Simulation summary

chalcopyrite ZnSnP2 (I-42d) / r²SCAN, quasi-harmonic to first order, at constant pressure, with the electrons' part, if any / C_p(300 K) from r2SCAN 90.0 J/(mol K)
Ge₃As₂P (C2/m) / r²SCAN+rVV10, quasi-harmonic to first order, at constant pressure, with the electrons' part, if any / C_p(300 K) from r2SCAN 136.8 J/(mol K)
Li₄CuGa₂ (R3̄m) / r²SCAN, quasi-harmonic to first order, at constant pressure, with the electrons' part, if any / C_p(300 K) from r2SCAN 161.0 J/(mol K)
KLiTe (P4/nmm) / r²SCAN, quasi-harmonic to first order, at constant pressure, with the electrons' part, if any / C_p(300 K) from r2SCAN 73.2 J/(mol K)
Hf₄GaC₃ (P6₃/mmc) / r²SCAN, quasi-harmonic to first order, at constant pressure, with the electrons' part, if any / C_p(300 K) from r2SCAN 162.4 J/(mol K)
RbBa₃TaO₆ (R3̄c) / r²SCAN, quasi-harmonic to first order, at constant pressure, with the electrons' part, if any / C_p(300 K) from r2SCAN 241 J/(mol K)
hexagonal MoSi₂ / r²SCAN, quasi-harmonic to first order, at constant pressure, with the electrons' part, if any / C_p(300 K) from r2SCAN 64.2 J/(mol K); vs observed: MoSi2 (I4/mmm): heat capacity = 63.9 J/(mol K) (298 K)
Be₂GeO₄ (I4̄2d) / r²SCAN, quasi-harmonic to first order, at constant pressure, with the electrons' part, if any / C_p(300 K) from r2SCAN 105.7 J/(mol K)
ringwoodite (Mg₂SiO₄) / r²SCAN, quasi-harmonic to first order, at constant pressure, with the electrons' part, if any / C_p(300 K) from r2SCAN 116.2 J/(mol K); vs observed: heat capacity = 114 J/(mol K) (ringwoodite (γ), 298 K, calorimetry)
YNiSi₃ (Cmmm) / r²SCAN, quasi-harmonic to first order, at constant pressure, with the electrons' part, if any / C_p(300 K) from r2SCAN 111.5 J/(mol K)
c-BN / r²SCAN, quasi-harmonic to first order, at constant pressure, with the electrons' part, if any / C_p(300 K) from r2SCAN 16.2 J/(mol K); vs observed: heat capacity = 15.97 J/(mol K) (cubic (zincblende), 300 K)
GeSi2O6 (C2) / r²SCAN, quasi-harmonic to first order, at constant pressure, with the electrons' part, if any / C_p(300 K) from r2SCAN 141.3 J/(mol K)
GaNbO4 (C2/m) / r²SCAN, quasi-harmonic to first order, at constant pressure, with the electrons' part, if any / C_p(300 K) from r2SCAN 112.2 J/(mol K)
CrTiN2 (R-3m) / r²SCAN, quasi-harmonic to first order, at constant pressure, with the electrons' part, if any / C_p(300 K) from r2SCAN 75.2 J/(mol K)
ZnInGaO₄ (R3m) / r²SCAN, quasi-harmonic to first order, at constant pressure, with the electrons' part, if any / C_p(300 K) from r2SCAN 137.2 J/(mol K)
Ta₇Cr (R3̄m) / r²SCAN, quasi-harmonic to first order, at constant pressure, with the electrons' part, if any / C_p(300 K) from r2SCAN 200.0 J/(mol K)
ErNi₅B₂ (Immm) / r²SCAN, quasi-harmonic to first order, at constant pressure, with the electrons' part, if any / C_p(300 K) from r2SCAN 177.6 J/(mol K)
alpha-SeO₂ / r²SCAN+rVV10, quasi-harmonic to first order, at constant pressure, with the electrons' part, if any / C_p(300 K) from r2SCAN 57.9 J/(mol K); vs observed: heat capacity = 58 J/(mol K)
thiospinel MnSc₂S₄ / r²SCAN, quasi-harmonic to first order, at constant pressure, with the electrons' part, if any / C_p(300 K) from r2SCAN 158.9 J/(mol K)
CaSnO₃ (R3̄) / r²SCAN, quasi-harmonic to first order, at constant pressure, with the electrons' part, if any / C_p(300 K) from r2SCAN 98.5 J/(mol K)
L12 Ni₃Ge (Pm3̄m) / r²SCAN, quasi-harmonic to first order, at constant pressure, with the electrons' part, if any / C_p(300 K) from r2SCAN 96.0 J/(mol K)
Ti8GeSi7 (P-1) / r²SCAN, quasi-harmonic to first order, at constant pressure, with the electrons' part, if any / C_p(300 K) from r2SCAN 347 J/(mol K)
B1 ScN / r²SCAN, quasi-harmonic to first order, at constant pressure, with the electrons' part, if any / C_p(300 K) from r2SCAN 38.2 J/(mol K); vs observed: heat capacity = 37.1 J/(mol K) (298.15 K)
BeB₂O₄ (R3̄) / r²SCAN, quasi-harmonic to first order, at constant pressure, with the electrons' part, if any / C_p(300 K) from r2SCAN 80.5 J/(mol K)
Ruddlesden-Popper Ba₂ZrO₄ (I4/mmm) / r²SCAN, quasi-harmonic to first order, at constant pressure, with the electrons' part, if any / C_p(300 K) from r2SCAN 152.6 J/(mol K)
epsilon1-Cu₃Ge / r²SCAN, quasi-harmonic to first order, at constant pressure, with the electrons' part, if any / C_p(300 K) from r2SCAN 100.4 J/(mol K)
TaNi₄Al₃ (Im3̄m) / r²SCAN, quasi-harmonic to first order, at constant pressure, with the electrons' part, if any / C_p(300 K) from r2SCAN 190.4 J/(mol K)
Ac₄Al₃CrO₁₂ (Im3̄m) / r²SCAN, quasi-harmonic to first order, at constant pressure, with the electrons' part, if any / C_p(300 K) from r2SCAN 394 J/(mol K)
Pd20Te7 (R-3) / r²SCAN, quasi-harmonic to first order, at constant pressure, with the electrons' part, if any / C_p(300 K) from r2SCAN 680 J/(mol K)
Li₄ZnGa₂ (Cmcm) / r²SCAN, quasi-harmonic to first order, at constant pressure, with the electrons' part, if any / C_p(300 K) from r2SCAN 162.4 J/(mol K)
PbCr₄S₈ (F4̄3m) / r²SCAN, quasi-harmonic to first order, at constant pressure, with the electrons' part, if any / C_p(300 K) from r2SCAN 295 J/(mol K)
ScTi3N4 (R-3m) / r²SCAN, quasi-harmonic to first order, at constant pressure, with the electrons' part, if any / C_p(300 K) from r2SCAN 151.2 J/(mol K)